## Hg₇CdZn₈S₁₆ (P1)
r²SCANh results
volume of the unit cell: 720.3 Å³
number of formula units Z: 1

## Bi₂GeSb₂Te₄ (P-3m1)
r²SCAN+D4 results
volume of the unit cell: 290.4 Å³
number of atoms in the cell: 9

## Ba₂AlVO₆ (P4/mmm)
DFT-PBE results
volume of the unit cell: 124.5 Å³
number of formula units Z: 1

## Ta8Al (I4/mmm)
r²SCAN+SOC results
volume of the unit cell: 320.8 Å³
number of formula units Z: 2